Within r2SCAN+rVV10, a WS<sub>2</sub>/HgI<sub>2</sub> heterobilayer is found to have an E<sub>b</sub> of 11.44 meV/Å^2, a d<sub>interlayer</sub> of 3.54 Å and an interfacial dipole of 0.001 eV. Within r2SCAN+rVV10, a Cu<sub>2</sub>WS<sub>4</sub>/HfS<sub>2</sub> heterobilayer is found to have an E<sub>b</sub> of 12.4 meV/Å^2, a d<sub>interlayer</sub> of 3.25 Å and an interfacial dipole of -0.0457 eV. a BiClTe/HfS<sub>3</sub> heterobilayer was studied in r2SCAN+rVV10, where its E<sub>b</sub> equals 13.85 meV/Å^2 and its d<sub>interlayer</sub> equals 3.558 Å. a SnS/MoSeS heterobilayer was studied in r2SCAN+rVV10, where its E<sub>b</sub> equals 19.79 meV/Å^2, its d<sub>interlayer</sub> equals 3.276 Å and its interfacial dipole equals -0.215 eV.